Simulation summary

GaGeAsSe (P3m1)
functional: r2SCAN+rVV10
entropy of lattice vibrations at 50 K: 19.6 J/(mol K)
entropy of lattice vibrations at 100 K: 51.2 J/(mol K)
entropy of lattice vibrations at 200 K: 103.2 J/(mol K)
entropy of lattice vibrations at 298 K: 139.2 J/(mol K)
entropy of lattice vibrations at 600 K: 206.4 J/(mol K)
entropy of lattice vibrations at 1000 K: 256.8 J/(mol K)

In₄GeS₃ (I4/mmm)
functional: r2SCAN
entropy of lattice vibrations at 50 K: 45.6 J/(mol K)
entropy of lattice vibrations at 100 K: 128.0 J/(mol K)
entropy of lattice vibrations at 200 K: 246.4 J/(mol K)
entropy of lattice vibrations at 298 K: 321.6 J/(mol K)
entropy of lattice vibrations at 600 K: 459.2 J/(mol K)
entropy of lattice vibrations at 1000 K: 560.0 J/(mol K)

Cu₂ZrTe₂S (C2/m)
functional: r2SCAN
entropy of lattice vibrations at 50 K: 28.2 J/(mol K)
entropy of lattice vibrations at 100 K: 81.6 J/(mol K)
entropy of lattice vibrations at 200 K: 164.4 J/(mol K)
entropy of lattice vibrations at 298 K: 219.6 J/(mol K)
entropy of lattice vibrations at 600 K: 321.0 J/(mol K)
entropy of lattice vibrations at 1000 K: 396.6 J/(mol K)

Sr₃Cu₂Fe₂O₅Se₂ (I4/mmm)
functional: r2SCAN
entropy of lattice vibrations at 50 K: 46 J/(mol K)
entropy of lattice vibrations at 100 K: 140 J/(mol K)
entropy of lattice vibrations at 200 K: 301 J/(mol K)
entropy of lattice vibrations at 298 K: 417 J/(mol K)
entropy of lattice vibrations at 600 K: 644 J/(mol K)
entropy of lattice vibrations at 1000 K: 819 J/(mol K)

Sr₃CoInO₆ (R3̄c)
functional: r2SCAN+U
entropy of lattice vibrations at 50 K: 13 J/(mol K)
entropy of lattice vibrations at 100 K: 57 J/(mol K)
entropy of lattice vibrations at 200 K: 154 J/(mol K)
entropy of lattice vibrations at 298 K: 236 J/(mol K)
entropy of lattice vibrations at 600 K: 408 J/(mol K)
entropy of lattice vibrations at 1000 K: 543 J/(mol K)

SrMgSi₂ (Pnma)
functional: r2SCAN
entropy of lattice vibrations at 50 K: 8.0 J/(mol K)
entropy of lattice vibrations at 100 K: 32.4 J/(mol K)
entropy of lattice vibrations at 200 K: 80.0 J/(mol K)
entropy of lattice vibrations at 298 K: 114.4 J/(mol K)
entropy of lattice vibrations at 600 K: 180.4 J/(mol K)
entropy of lattice vibrations at 1000 K: 230.8 J/(mol K)

AgCoF₃ (R3̄c)
functional: r2SCAN+U
entropy of lattice vibrations at 50 K: 21.0 J/(mol K)
entropy of lattice vibrations at 100 K: 56.0 J/(mol K)
entropy of lattice vibrations at 200 K: 115.0 J/(mol K)
entropy of lattice vibrations at 298 K: 157.5 J/(mol K)
entropy of lattice vibrations at 600 K: 239.5 J/(mol K)
entropy of lattice vibrations at 1000 K: 302.0 J/(mol K)

Ba₃BiO (Pm3̄m)
functional: r2SCAN+rVV10
entropy of lattice vibrations at 50 K: 50.5 J/(mol K)
entropy of lattice vibrations at 100 K: 110.5 J/(mol K)
entropy of lattice vibrations at 200 K: 186.5 J/(mol K)
entropy of lattice vibrations at 298 K: 234.0 J/(mol K)
entropy of lattice vibrations at 600 K: 320.0 J/(mol K)
entropy of lattice vibrations at 1000 K: 383.5 J/(mol K)

MgB (R3̄m)
functional: r2SCAN+rVV10
entropy of lattice vibrations at 50 K: 0.6 J/(mol K)
entropy of lattice vibrations at 100 K: 4.6 J/(mol K)
entropy of lattice vibrations at 200 K: 17.4 J/(mol K)
entropy of lattice vibrations at 298 K: 29.8 J/(mol K)
entropy of lattice vibrations at 600 K: 58.4 J/(mol K)
entropy of lattice vibrations at 1000 K: 82.2 J/(mol K)

MgInAlO4 (P4122)
functional: r2SCAN
entropy of lattice vibrations at 50 K: 4.2 J/(mol K)
entropy of lattice vibrations at 100 K: 19.6 J/(mol K)
entropy of lattice vibrations at 200 K: 63.0 J/(mol K)
entropy of lattice vibrations at 298 K: 107.1 J/(mol K)
entropy of lattice vibrations at 600 K: 208.6 J/(mol K)
entropy of lattice vibrations at 1000 K: 292.6 J/(mol K)

ErNiGa₂ (Cmcm)
functional: r2SCAN
entropy of lattice vibrations at 50 K: 14.4 J/(mol K)
entropy of lattice vibrations at 100 K: 49.6 J/(mol K)
entropy of lattice vibrations at 200 K: 105.2 J/(mol K)
entropy of lattice vibrations at 298 K: 142.4 J/(mol K)
entropy of lattice vibrations at 600 K: 210.4 J/(mol K)
entropy of lattice vibrations at 1000 K: 260.8 J/(mol K)

CuAuAl₂S₄ (I4̄2m)
functional: r2SCAN
entropy of lattice vibrations at 50 K: 53.6 J/(mol K)
entropy of lattice vibrations at 100 K: 104.0 J/(mol K)
entropy of lattice vibrations at 200 K: 190.4 J/(mol K)
entropy of lattice vibrations at 298 K: 256.0 J/(mol K)
entropy of lattice vibrations at 600 K: 386.4 J/(mol K)
entropy of lattice vibrations at 1000 K: 485.6 J/(mol K)

Sr3Rh2O6 (R-3c)
functional: r2SCAN
entropy of lattice vibrations at 50 K: 15 J/(mol K)
entropy of lattice vibrations at 100 K: 65 J/(mol K)
entropy of lattice vibrations at 200 K: 166 J/(mol K)
entropy of lattice vibrations at 298 K: 250 J/(mol K)
entropy of lattice vibrations at 600 K: 422 J/(mol K)
entropy of lattice vibrations at 1000 K: 558 J/(mol K)

CuCr5Se8 (F-43m)
functional: r2SCAN
entropy of lattice vibrations at 50 K: 45 J/(mol K)
entropy of lattice vibrations at 100 K: 151 J/(mol K)
entropy of lattice vibrations at 200 K: 336 J/(mol K)
entropy of lattice vibrations at 298 K: 463 J/(mol K)
entropy of lattice vibrations at 600 K: 699 J/(mol K)
entropy of lattice vibrations at 1000 K: 876 J/(mol K)

Sn₂TeAt₂ (R3̄m)
functional: r2SCAN+rVV10
entropy of lattice vibrations at 50 K: 71.5 J/(mol K)
entropy of lattice vibrations at 100 K: 144.0 J/(mol K)
entropy of lattice vibrations at 200 K: 226.0 J/(mol K)
entropy of lattice vibrations at 298 K: 275.5 J/(mol K)
entropy of lattice vibrations at 600 K: 362.0 J/(mol K)
entropy of lattice vibrations at 1000 K: 425.5 J/(mol K)

SrBi₃ (Pm3̄m)
functional: r2SCAN+rVV10
entropy of lattice vibrations at 50 K: 66.0 J/(mol K)
entropy of lattice vibrations at 100 K: 124.8 J/(mol K)
entropy of lattice vibrations at 200 K: 191.2 J/(mol K)
entropy of lattice vibrations at 298 K: 230.4 J/(mol K)
entropy of lattice vibrations at 600 K: 299.6 J/(mol K)
entropy of lattice vibrations at 1000 K: 350.8 J/(mol K)

Sc₃MoO₆ (R3̄)
functional: r2SCAN+U
entropy of lattice vibrations at 50 K: 5 J/(mol K)
entropy of lattice vibrations at 100 K: 28 J/(mol K)
entropy of lattice vibrations at 200 K: 98 J/(mol K)
entropy of lattice vibrations at 298 K: 166 J/(mol K)
entropy of lattice vibrations at 600 K: 315 J/(mol K)
entropy of lattice vibrations at 1000 K: 437 J/(mol K)

BaMgSnSb₂ (Cmc2₁)
functional: r2SCAN+rVV10
entropy of lattice vibrations at 50 K: 42.5 J/(mol K)
entropy of lattice vibrations at 100 K: 100.5 J/(mol K)
entropy of lattice vibrations at 200 K: 176.5 J/(mol K)
entropy of lattice vibrations at 298 K: 224.0 J/(mol K)
entropy of lattice vibrations at 600 K: 310.0 J/(mol K)
entropy of lattice vibrations at 1000 K: 373.0 J/(mol K)

W7Mo (R-3m)
functional: r2SCAN
entropy of lattice vibrations at 50 K: 15.2 J/(mol K)
entropy of lattice vibrations at 100 K: 74.4 J/(mol K)
entropy of lattice vibrations at 200 K: 180.8 J/(mol K)
entropy of lattice vibrations at 298 K: 254.4 J/(mol K)
entropy of lattice vibrations at 600 K: 389.6 J/(mol K)
entropy of lattice vibrations at 1000 K: 490.4 J/(mol K)

Li₂CdI₄ (I4̄)
functional: r2SCAN+rVV10
entropy of lattice vibrations at 50 K: 82.6 J/(mol K)
entropy of lattice vibrations at 100 K: 157.5 J/(mol K)
entropy of lattice vibrations at 200 K: 256.2 J/(mol K)
entropy of lattice vibrations at 298 K: 320.6 J/(mol K)
entropy of lattice vibrations at 600 K: 438.9 J/(mol K)
entropy of lattice vibrations at 1000 K: 527.8 J/(mol K)

purple plague (gold dialuminide) (AuAl2)
functional: r2SCAN
entropy of lattice vibrations at 50 K: 9.0 J/(mol K)
entropy of lattice vibrations at 100 K: 27.6 J/(mol K)
entropy of lattice vibrations at 200 K: 63.3 J/(mol K)
entropy of lattice vibrations at 298 K: 89.1 J/(mol K)
entropy of lattice vibrations at 600 K: 138.9 J/(mol K)
entropy of lattice vibrations at 1000 K: 176.7 J/(mol K)

BaTeSe (Cc)
functional: r2SCAN+rVV10
entropy of lattice vibrations at 50 K: 32.1 J/(mol K)
entropy of lattice vibrations at 100 K: 70.2 J/(mol K)
entropy of lattice vibrations at 200 K: 117.6 J/(mol K)
entropy of lattice vibrations at 298 K: 146.7 J/(mol K)
entropy of lattice vibrations at 600 K: 198.3 J/(mol K)
entropy of lattice vibrations at 1000 K: 236.4 J/(mol K)

ordered Cd₀.₅Zn₀.₅Te₀.₂₅Se₀.₇₅ (C2)
functional: r2SCAN+rVV10
entropy of lattice vibrations at 50 K: 14.2 J/(mol K)
entropy of lattice vibrations at 100 K: 33.8 J/(mol K)
entropy of lattice vibrations at 200 K: 62.6 J/(mol K)
entropy of lattice vibrations at 298 K: 81.4 J/(mol K)
entropy of lattice vibrations at 600 K: 115.6 J/(mol K)
entropy of lattice vibrations at 1000 K: 140.8 J/(mol K)

BaY₂F₈ (BYF) (P4/mmm)
functional: r2SCAN
entropy of lattice vibrations at 50 K: 22 J/(mol K)
entropy of lattice vibrations at 100 K: 76 J/(mol K)
entropy of lattice vibrations at 200 K: 191 J/(mol K)
entropy of lattice vibrations at 298 K: 282 J/(mol K)
entropy of lattice vibrations at 600 K: 460 J/(mol K)
entropy of lattice vibrations at 1000 K: 597 J/(mol K)